Task: estimate the PBEsol result for Nb₃Ga₂ (#127).
Answer: formation energy -0.41 eV atom⁻¹

Task: estimate the r2SCAN+rVV10 result for Tl₂SeS₂ (#36).
Answer: formation energy -0.26 eV atom⁻¹

Task: estimate the r2SCAN result for Ca₃IrGa₃ (#12).
Answer: formation energy -0.59 eV atom⁻¹

Task: estimate the vdW-DF3-opt2 result for HgGa₂Te₂ (#166).
Answer: formation energy -0.22 eV atom⁻¹

Q: What does r2SCAN give for tetragonal Cr₂B?
A: The formation energy is -0.19 eV atom⁻¹.

Task: estimate the r2SCAN+U result for Ba₂YCu₂F₁₁ (#145).
Answer: formation energy -3.39 eV atom⁻¹

Task: estimate the r2SCAN result for SrCa₄InAl₅ (#187).
Answer: formation energy -0.35 eV atom⁻¹

Q: What does r2SCAN+U give for YCrO4 (I4122)?
A: The formation energy is -2.79 eV atom⁻¹.

Q: What does r2SCAN+rVV10 give for CsBi (#14)?
A: The formation energy is -0.54 eV atom⁻¹.

Q: What does PBEsol give for Pb4Hg2S3Se3 (C2/m)?
A: The formation energy is -0.37 eV atom⁻¹.

Task: estimate the optB88-vdW result for ordered Zr₀.₅Ti₀.₅W₂Mo₃ (#12) (remark: doubtful: it includes the strain energy of another functional's geometry).
Answer: formation energy -0.06 eV atom⁻¹

Task: estimate the SevenNet-l3i5+D3(BJ) (machine-learned potential) result for C₄H₄As₈ (#14) (remark: doubtful: it relaxed to a cell whose proportions differ from the given one's by over 8%).
Answer: formation energy 0.23 eV atom⁻¹

Task: estimate the r2SCAN+rVV10 result for RbVOBr₄ (#5).
Answer: formation energy -1.51 eV atom⁻¹

Task: estimate the r2SCAN result for Fe3Ni3Rh2 (Pmmm).
Answer: formation energy -0.11 eV atom⁻¹

Q: What does r2SCAN+rVV10 give for PtNi₂Al₃ (#123)?
A: The formation energy is -0.76 eV atom⁻¹.

Task: estimate the r2SCAN+U+rVV10 result for Cs₃Cr₂Br₉ (#194).
Answer: formation energy -1.52 eV atom⁻¹

Task: estimate the r2SCAN result for Pd3ZnAl2 (P4/mmm).
Answer: formation energy -0.80 eV atom⁻¹

Q: What does r2SCAN give for PtCuAgIn (F-43m)?
A: The formation energy is -0.20 eV atom⁻¹.

Q: What does PBEsol give for Sc5Co (C2/m)?
A: The formation energy is -0.11 eV atom⁻¹.

Task: estimate the vdW-DF3-opt1 result for Ag2CuNTe4 (P-421m).
Answer: formation energy 0.34 eV atom⁻¹

Task: estimate the r2SCAN result for HfIr₇ (#225).
Answer: formation energy -0.41 eV atom⁻¹

Q: What does r2SCAN+D3 give for chalcopyrite CuAlS₂?
A: The formation energy is -0.96 eV atom⁻¹.

Q: What does r2SCAN+rVV10 give for ordered CuInTe₁.₅S₀.₅ (#5)?
A: The formation energy is -0.39 eV atom⁻¹.

Q: What does MACE-MPA-0 (machine-learned potential) give for Lu2NiIrAl4 (C2/m) (2 + 2 superlattice)?
A: The formation energy is -0.76 eV atom⁻¹.